compound & symmetry & case & functional & remark & result \\
\hline
Pd2CuGe4 & R-3m & - & r²SCAN & - & Re(ε) at 633 nm -10; Im(ε) at 633 nm 22 \\
amorphous Al2SiO5 & - & Co on Al's site, mean over sites & HSE & this method failed its lab check; a learned potential made the glass; HSE06 spreads holes too much in silica & Hubbard correlation energy U_eff of the center with charge -1 3.39 eV \\
ScHfIr2 & I4/mmm & - & PET-OMat-S (machine-learned potential) & - & lowest zone-center optical phonon frequency (negative if imaginary) 99.22 cm-1 \\
CrTi3S6 & R-3 & - & r²SCAN & - & density 3.64 g/cm3; decomposition energy (negative if stable) 2 meV atom⁻¹; E$_{coh}$ 5.02 eV atom⁻¹; electronic density of states at the Fermi level N(E$_F$) 0.42 per eV per atom \\
La2Sc2As2O & I4/mmm & - & r²SCAN & - & plasma energy 2.64 eV; v$_F$,rms 2.91 ×10⁵ m/s; interconnect figure of merit ρλ 22.5 ×10⁻¹⁶ Ω m²; minimum unscreened plasma frequency 1.94 eV; highest plasma frequency ω$_p$ in any direction 2.94 eV; resistivity–mean free path product along the best axis 19.2 ×10⁻¹⁶ Ω m² \\
Cs$_5$H$_3$Br$_2$ & C2/m, monoclinic & - & HSE & - & calculated band gap E$_g$ 3.83 eV \\
Li$_3$MgGa$_2$ & P6$_3$/mmc, hexagonal & - & r²SCAN & - & net magnetization 0.00 μB/atom \\
Tl$_2$PbPuS$_4$ & P2/m, monoclinic & - & HSE & - & calculated band gap E$_g$ 0.53 eV \\
HfZrCo$_2$ & P4/mmm, tetragonal & - & r²SCAN & - & Hf atomic magnetic moment μ(Hf) -0.20 μ_B; Zr atomic magnetic moment μ(Zr) -0.21 μ_B; Co atomic magnetic moment μ(Co) 1.47 μ_B \\
NbPt5Cu & P4/mmm & - & r²SCAN & - & electric field gradient V$_{zz}$ at Nb -2.94 ×10²¹ V/m²; η of the EFG at Nb 0.00; Nb quadrupolar coupling constant C$_Q$ (absolute value) 22.7 MHz; highest NQR transition frequency for Nb 3.79 MHz; electric field gradient V$_{zz}$ at Cu 0.92 ×10²¹ V/m²; η of the EFG at Cu 0.00 \\
MgSc2Pt2 & P4/mbm & (100) surface, 7.5 Å film & DFT-LDA & - & work function Φ 3.07 eV \\
alpha-SnS & Pnma, orthorhombic & - & HSE06 + SOC & - & σ/τ at zero doping and T = 600 K 0.0076 ×10¹⁸ per Ω m s; σ/τ at zero doping and T = 900 K 0.11 ×10¹⁸ per Ω m s \\